Q: What does DFT-r2SCAN give for Ti<sub>5</sub>Rh<sub>4</sub>Ir (P4/mmm)?
A: The ΔE<sub>hull</sub> is 24 meV per atom, the E<sub>coh</sub> is 6.05 eV atom⁻¹, the density of states at the Fermi level is 0.86 per eV per atom, the γ<sub>bare</sub> is 20.2 mJ/(mol K²), the theoretical density is 9.48 g/cm3 and the formation energy per atom including spin-orbit coupling is -0.819 eV atom⁻¹.

Q: What does DFT-r2SCAN give for La<sub>2</sub>Sc<sub>3</sub> (R-3m)?
A: The ΔE<sub>hull</sub> is 102 meV per atom, the E<sub>coh</sub> is 3.89 eV atom⁻¹, the density of states at the Fermi level is 0.99 per eV per atom, the γ<sub>bare</sub> is 11.65 mJ/(mol K²) and the theoretical density is 4.71 g/cm3.

Task: estimate the PET-OMAD-S (machine-learned potential) result for Lu2PtPd (Fm-3m).
Answer: lowest zone-centre optic mode frequency (negative when imaginary) 66.62 1/cm, average linear thermal expansion coefficient at 300 K 13.52 ×10⁻⁶ K⁻¹, thermodynamic Grüneisen parameter γ<sub>th</sub> at 300 K 2.268, C<sub>p</sub> at 300 K 101.04 J/(mol K) and S at 298.15 K 198.64 J/(mol K)

Task: estimate the DFT-r2SCAN result for YMnFeSi2 (I-4m2).
Answer: ΔE<sub>hull</sub> 0.0 meV per atom, E<sub>coh</sub> 4.88 eV atom⁻¹, density of states at the Fermi level 0.21 per eV per atom, γ<sub>bare</sub> 2.50 mJ/(mol K²) and theoretical density 5.34 g/cm3

Task: estimate the r2SCAN, harmonic, at constant volume result for Ca3AsN (Pnma).
Answer: isochoric heat capacity at 298 K from r2SCAN harmonic lattice dynamics 112.0 J/(mol K)

Task: estimate the DFT-r2SCAN result for LaCu<sub>2</sub>Sn (Pmmn).
Answer: ΔE<sub>hull</sub> 91 meV per atom, E<sub>coh</sub> 4.16 eV atom⁻¹, density of states at the Fermi level 0.43 per eV per atom, γ<sub>bare</sub> 4.08 mJ/(mol K²), theoretical density 7.60 g/cm3 and formation energy per atom including spin-orbit coupling -0.410 eV atom⁻¹

Task: estimate the r2SCAN+rVV10 result for glassy 59In<sub>2</sub>O<sub>3</sub>·22Ga<sub>2</sub>O<sub>3</sub>·19Al<sub>2</sub>O<sub>3</sub> (remark: a learned potential made the glass).
Answer: phonon entropy at 300 K 2.44 k_B per atom and zero-point energy (ZPE) 68.1 meV per atom

Q: What does r2SCAN+U+rVV10 give for Fe(NH<sub>3</sub>)<sub>2</sub>C<sub>2</sub>O<sub>4</sub> (C2/c)?
A: The heat capacity at constant volume (50 K) is 38 J/(mol K), the heat capacity at constant volume (100 K) is 87 J/(mol K), the heat capacity at constant volume (200 K) is 148 J/(mol K), the heat capacity at constant volume (298 K) is 186 J/(mol K), the heat capacity at constant volume (600 K) is 253 J/(mol K) and the heat capacity at constant volume (1000 K) is 298 J/(mol K).

Task: estimate the PBEsol+DMFT result for NbPb2S5Se (P3m1).
Answer: electronic specific heat coefficient C<sub>el</sub>/T 9.846 mJ/(mol K²)

Task: estimate the r2SCAN+rVV10 result for RbTlTe2Se4 (I-42m).
Answer: ΔE<sub>hull</sub> 70 meV per atom, E<sub>coh</sub> 2.74 eV atom⁻¹, density of states at the Fermi level 0.25 per eV per atom, γ<sub>bare</sub> 4.72 mJ/(mol K²), theoretical density 5.77 g/cm3 and formation energy per atom including spin-orbit coupling -0.361 eV atom⁻¹

Task: estimate the r2SCAN+rVV10 result for In<sub>5</sub>I<sub>6</sub> (C2/m).
Answer: ΔE<sub>hull</sub> 79 meV per atom, E<sub>coh</sub> 2.46 eV atom⁻¹, density of states at the Fermi level 0.34 per eV per atom, γ<sub>bare</sub> 8.8 mJ/(mol K²), theoretical density 5.05 g/cm3 and formation energy per atom including spin-orbit coupling -0.449 eV atom⁻¹

Task: estimate the r2SCAN+rVV10 result for glassy 47.9CaO·19.8Al<sub>2</sub>O<sub>3</sub>·32.3SiO<sub>2</sub> (remark: a learned potential made the glass).
Answer: phonon entropy at 300 K 2.01 k_B per atom and zero-point energy (ZPE) 83.8 meV per atom

Q: What does r2SCAN+rVV10 give for BaSr<sub>2</sub>GeO (P4/mmm)?
A: The ΔE<sub>hull</sub> is 63 meV per atom, the E<sub>coh</sub> is 4.17 eV atom⁻¹, the density of states at the Fermi level is 0.015 per eV per atom, the γ<sub>bare</sub> is 0.15 mJ/(mol K²) and the theoretical density is 4.90 g/cm3.

Q: What does DFT-r2SCAN give for Ti<sub>3</sub>MnPd<sub>12</sub> (P4/mmm)?
A: The ΔE<sub>hull</sub> is 0.0 meV per atom, the E<sub>coh</sub> is 4.76 eV atom⁻¹, the density of states at the Fermi level is 0.30 per eV per atom, the γ<sub>bare</sub> is 11.4 mJ/(mol K²) and the theoretical density is 10.35 g/cm3.

Task: estimate the DFT-r2SCAN result for TaCo<sub>2</sub>B<sub>3</sub> (Pnma).
Answer: ΔE<sub>hull</sub> 12 meV per atom, E<sub>coh</sub> 6.50 eV atom⁻¹, density of states at the Fermi level 0.35 per eV per atom, γ<sub>bare</sub> 4.98 mJ/(mol K²), theoretical density 10.37 g/cm3 and formation energy per atom including spin-orbit coupling -0.501 eV atom⁻¹

Q: What does DFT-r2SCAN give for HfNi5 (P6/mmm)?
A: The ΔE<sub>hull</sub> is 68 meV per atom, the E<sub>coh</sub> is 5.20 eV atom⁻¹, the density of states at the Fermi level is 0.78 per eV per atom, the γ<sub>bare</sub> is 11.10 mJ/(mol K²), the theoretical density is 10.57 g/cm3 and the formation energy per atom including spin-orbit coupling is -0.266 eV atom⁻¹.